Calculated properties

## Ti₂Pt₂GaSb [I4̄2d]
r²SCAN results
remark: without LO-TO splitting
highest optical phonon frequency at Γ: 286 cm^-1